Calculated properties

compound, space group, method, bulk modulus B0 [GPa]
ZnGd3O, Pm-3m, r²SCAN, 80
Nb2TaC3, P6_3/mmc, r²SCAN, 320
CuMn4O8, C2/m, r2SCAN+U, 75
Ru7Pa3P4, C2/m, r²SCAN, 226